trigonal Ba$_{3}$CaRu$_{2}$O$_{9}$(01$\bar{1}$2) surface (P$\bar{3}$m1) (terminated by a half-occupied layer of O, with BaRu beneath) was studied in r2SCAN meta-GGA, where its m$_{loc}$ of the uppermost Ru sites equals 0.41 μB.

Within HSE06 hybrid DFT, rhombohedral TiW(PO$_{4}$)$_{3}$ (R3c) is found to have a size of the largest magnetic moment inside any tungsten atomic sphere of 0.45 μB.

orthorhombic BaMo$_{2}$F$_{8}$ (Immm) was studied in r2SCAN+U, where its electron effective mass for density of states calculations equals 2.6 m_0, its effective density of states at the conduction band edge at 300 K equals 1.1e+20 per cm³, its energy difference from the first conduction band to the next with the same spin equals 0.08 eV, its hole effective mass m$_{p}$* equals 40 m_0, its hole DOS effective mass equals 15 m_0 and its effective valence band density of states (300 K) equals 1.5e+21 per cm³.

Within r2SCAN meta-GGA, monoclinic GdY$_{2}$Sc$_{2}$ZrO$_{8}$(O$_{2}$)$_{2}$ (Cm) is found to have a calculated bandgap of 1.5 eV.

MgHfZrCu (P4mm) was studied in r2SCAN meta-GGA, where its unsigned quadrupole coupling constant (QCC) of Hf equals 110 MHz, its Hf NQR frequency ν$_{NQR}$ (highest line) equals 23.6 MHz, its zirconium electric field gradient (V$_{zz}$) equals -0.06 ×10²¹ V/m², its η$_{Q}$(Zr) equals 0.00, its unsigned quadrupole coupling constant (QCC) of Zr equals 0.242 MHz and its Zr NQR frequency ν$_{NQR}$ (highest line) equals 0.073 MHz.

Within HSEsol, cubic Zr$_{3}$AlC (Pm$\bar{3}$m) is found to have a calculated bandgap of 0.0 eV.

Within r2SCAN+U+rVV10 shifted to the HSE06 gap, Fr2NiBr5 (I4mm) is found to have a zero-frequency electronic refractive index of 2.39, an electronic part of the relative permittivity (ε$_{el}$) of 5.71, a n at 589 nm of 1.47, a zero-frequency electronic birefringence Δn(0) of 0.530, a birefringence at 589 nm of 0.200 and a direct absorption onset at α = 1 μm⁻¹ of 1.06 eV.

Within GAM, Ca2BiIO6 (R3) is found to have an atomic volume of 17 Å^3/atom.

Within r2SCAN with HSE06 band edges, the Ho$_{\mathrm{Mg}}$ defect in orthopyroxene MgGeO$_{3}$ (8c site (0.16, 0.12, 0.51), most favorable growth conditions for this defect) is found to have a defect formation enthalpy with the Fermi energy at midgap of 0.17 eV.

Within r2SCAN + SOC, electrons in the conduction band of monoclinic IrSb$_{2}$ (P2$_{1}$/c) (remark: The undoped crystal's own electrons and holes change the coefficient by 10 μV/K or more up to 10¹⁸ per cm³ at 600 K and up to 10²⁰ at 900 K, and the second set's often at heavier doping and lower temperature too. Those values, of which some even have their sign reversed, hang on the gap, and on giving electrons and holes the same relaxation time. HSE06 gives these bands a gap of 0.81 eV) is found to have a (PF/τ)_max (300 K) of 25 ×10¹⁰ W/(m K² s), a (PF/τ)_max (600 K) of 56 ×10¹⁰ W/(m K² s) and a (PF/τ)_max (900 K) of 78 ×10¹⁰ W/(m K² s).

KMo2(P2O7)2 (P-1) was studied in r2SCAN+U, where its magnetic moment equals 0.0 μB/atom.

Within r2SCAN+rVV10, amorphous Al76Si12Zr12 oxide (remark: a learned potential made the glass; this method failed its lab check; its conductivities tend to be low) is found to have a vibrational thermal conductivity at 600 K in the Allen–Feldman model of 1.55 W/m·K.

monoclinic KUCl$_{5}$ (C2/c) was studied in HSE06 hybrid DFT, where its calculated smallest direct gap equals 3.37 eV.

Within HSE06 + SOC, electrons in the conduction band of orthorhombic ZnSe$_{2}$O$_{5}$ (Pbcn) is found to have a Seebeck coefficient at 300 K and a carrier concentration of 1e+18 cm⁻³ of -551 uV/K, a Seebeck coefficient at 300 K and a carrier concentration of 1e+19 cm⁻³ of -354 uV/K, a Seebeck coefficient at 300 K and a carrier concentration of 1e+20 cm⁻³ of -168 uV/K and a Seebeck coefficient at 300 K and a carrier concentration of 1e+21 cm⁻³ of -31 uV/K.

trigonal IrTeSe (P3m1) was studied in r2SCAN+rVV10, where its shear modulus equals 25.8 GPa, its tensile modulus equals 68.7 GPa, its Poisson's ratio (μ) equals 0.33, its crystal density equals 10 g/cm3, its bulk modulus under hydrostatic loading equals 61.8 GPa and its universal anisotropy equals 0.60.

Within r2SCAN + SOC, tetragonal Fr$_{3}$Na$_{2}$F$_{5}$ (I4/mmm) is found to have a r2SCAN E$_{g}$ w/ SOC of 5.27 eV.